Ba4GdPd3O12 (C2/m) by DFT (r2SCAN) -> hull distance 4 meV per atom, cohesive energy 4.94 eV per atom, Fermi-level density of states 0.41 per eV per atom, bare linear specific-heat coefficient γ_b 19.4 mJ/(mol K²), ρ_calc 6.78 g/cm^3